First-principles data

When LiSc₈N₄H₇F₂₀ (P1) is calculated with hybrid DFT (HSE06), the computed direct band gap is 4.67 eV. When SnCSi (P3m1) is calculated with MS2 (remark: doubtful: it includes the strain energy of another functional's geometry), the enthalpy of formation is 0.71 eV atom⁻¹. We ran DFT (r2SCAN) on La₂NTeF (I4̄m2) (T = 300 K) and found that its κ_lat is 4.0 W/mK, its isotopically pure lattice thermal conductivity is 4.0 W/mK, its lattice thermal conductivity at a grain size of 100 nm is 3.1 W/mK, its phonon thermal diffusivity D_ph is 2.4 mm²/s, its C_V is 1.63 MJ/(m³ K) and its anharmonic phonon linewidth as a percentage of phonon frequency (weighted by heat capacity) is 2.3. We ran DFT (r2SCAN) on Sr5PdAg2 (Pbam) and found that its distance between the nearest strontium and palladium atoms is 3.03 Å and its distance between the nearest strontium and silver atoms is 3.34 Å. When the (010) face of CoSb₂ (cobalt diantimonide) (P2₁/c) is calculated with DFT (r2SCAN), the work function Φ is 4.65 eV. We ran DFT-PBEsol on Mg₄SiGe₃P₂As₆ (P1) and found that its computed min. direct gap is 1.081 eV. We ran r2SCAN+rVV10 on a neutral Ca-on-Pt antisite defect in Pt₃NiCaO₈ (R3̄m) (26-atom host supercell) and found that its total spin magnetic moment of the cell is 4 μ_B and its maximum site-projected spin moment is 1.700 μ_B. We ran DFT (r2SCAN) on Y5Rh4Ir (P4/mmm) and found that its volume magnetization μ_0M is 0.011 T and its spin polarization at the Fermi level is 4 %. When Ga₃AlAu₂Rh₄Mn₂Ti₄ (Fmm2) is calculated with DFT-PBEsol, the enthalpy of formation is -0.63 eV atom⁻¹. When ZnCoIrZr(110) surface (F4̄3m) (8.7 Å thick) is calculated with DFT (r2SCAN), the surface energy is 2.07 J m-2. We ran DFT (r2SCAN) on SnRuMn₂ (I4̄m2) and found that its ρλ along the worst axis is 23.2 ×10⁻¹⁶ Ω m² and its degree of spin polarization of the current is 82 %. When C₁₀H₁₂CdCl₂CuN₄O₇ (P1̄) is calculated with r2SCAN+rVV10 shifted to the HSE06 gap, the index of refraction at 34° to the a-axis for a wavelength of 589 nm is 1.57, the n(589 nm) at 46° from c is 1.85 and the refractive index n at 44° from [010] (λ = 589 nm) is 1.89.